Calculated properties

When OsRh3 (space group P4/mmm) is calculated with GGA-PBE, the unit cell volume is 56.40 Å³ and the number of formula units Z is 1.
We ran GGA-PBEsol on La2PtSnO6 (space group R-3) and found that its unit cell volume (hexagonal axes, 30 atoms) is 407.8 Å³.
When hexagonal CsCdCl3 (space group P63/mmc) is calculated with r2SCAN+rVV10, the unit cell volume is 866.7 Å³, the number of formula units Z is 6 and the volume per atom is 28.89 Å³.
When CuZn23Mo7TcN32 (space group Cm) is calculated with HSEsol, the unit cell volume (Z = 2) is 1517 Å³.
When intermetallic SrNiSn$_4$ (space group Cmcm) is calculated with r²SCAN, the unit cell volume is 590.2 Å³, the number of atoms in the cell is 24 and the volume per atom is 24.59 Å³.
We ran HSE on Ga5AlAs4Sb2 (space group Pmm2) and found that its unit cell volume is 298.1 Å³ and its number of atoms in the cell is 12.
When Rb4PF (space group P-6m2) is calculated with GGA-PBEsol, the unit cell volume (6 atoms) is 193.9 Å³ and the volume per atom is 32.31 Å³.
We ran PBE+D3(BJ) on Pt$_3$SSe$_4$Te (space group Cm) and found that its unit cell volume is 363.2 Å³, its number of atoms in the cell is 18 and its volume per atom is 20.18 Å³.
We ran r²SCAN on Au$_2$Ba$_2$CoO$_2$Se$_2$ (space group I4/mmm) (remark: doubtful) and found that its unit cell volume (Z = 2) is 355.0 Å³ and its volume per atom is 19.72 Å³.
When W4Se5STe2 (space group P1) is calculated with SevenNet-0+D3(BJ) (machine-learned potential), the unit cell volume is 253.5 Å³, the number of atoms in the cell is 12 and the volume per atom is 21.12 Å³.
When intermetallic Ta$_3$Mo$_2$ (space group R-3m) is calculated with r²SCAN, the unit cell volume (hexagonal axes) is 254.0 Å³ and the number of atoms in the cell is 15.
We ran HSE12+SOC on Hf2HgN (space group P63/mmc) and found that its unit cell volume is 131.9 Å³ and its number of atoms in the cell is 8.
We ran r2SCAN+rVV10 on GeMoO$_5$ (space group P2$_1$/c) and found that its unit cell volume (Z = 8) is 600.9 Å³.
When ScNi3B2 (space group Imma) is calculated with r²SCAN, the unit cell volume is 243.6 Å³ and the number of atoms in the cell is 24.
We ran GGA-PBEsol on intermetallic TaNbPt$_2$ (space group C2/m) and found that its unit cell volume is 254.8 Å³ and its number of formula units Z is 4.
When Zr$_3$O (zirconium oxide) (space group P6$_3$22) is calculated with r²SCAN, the unit cell volume is 143.8 Å³ and the number of formula units Z is 2.
When CO$_7$SiY$_2$ (space group P-1) is calculated with r²SCAN, the unit cell volume (Z = 2) is 251.2 Å³ and the volume per atom is 11.42 Å³.
When Pb$_5$SSe$_2$Te$_2$ (space group Imm2) is calculated with GFN1-xTB (tight binding), the unit cell volume is 543.1 Å³, the number of formula units Z is 2 and the volume per atom is 27.16 Å³.
When Hf$_2$ZrTaN$_4$ (hafnium zirconium tantalum nitride) (space group P3m1) is calculated with mBEEF, the unit cell volume (8 atoms) is 89.52 Å³ and the volume per atom is 11.19 Å³.
We ran r²SCAN on Ba2YbBiO6 (space group R-3) and found that its unit cell volume (hexagonal axes, 30 atoms) is 467.1 Å³.
We ran LDA on TaNbO$_5$ (tantalum niobium oxide) (space group P4/nmm) and found that its unit cell volume is 190.9 Å³, its number of formula units Z is 2 and its volume per atom is 13.64 Å³.
We ran r²SCAN on Zn$_4$Sn$_3$O$_{10}$ (zinc tin oxide) (space group Pmn2$_1$) and found that its unit cell volume is 405.3 Å³, its number of atoms in the cell is 34 and its volume per atom is 11.92 Å³.
When PSSb (space group P1) is calculated with rVV10, the unit cell volume (Z = 2) is 161.4 Å³.
We ran SOGGA on C$_6$GeSi$_5$ (space group P3m1) and found that its unit cell volume (12 atoms) is 129.9 Å³.